DFT results

Ta-Nb-Mo-Co compound TaNb2MoCo8 in P3m1, No. 156 by HSE (remark: doubtful) → cell volume V (Z = 1) 159.8 Å³, volume per atom 13.31 Å³